DFT results

## B2Mg2NbRh5 (P4/mbm)
r2SCAN results
mean Bader basin volume V_Bader of Mg: 5.4 Å^3
mean Bader basin volume V_Bader of Nb: 12.8 Å^3
mean Bader basin volume V_Bader of Rh: 18.9 Å^3
mean Bader basin volume V_Bader of B: 7.7 Å^3

## Mg2NOY6 (Fm-3m)
r2SCAN results
mean Bader basin volume V_Bader of Y: 22.4 Å^3
mean Bader basin volume V_Bader of Mg: 32.4 Å^3
mean Bader basin volume V_Bader of O: 14.1 Å^3
mean Bader basin volume V_Bader of N: 16.4 Å^3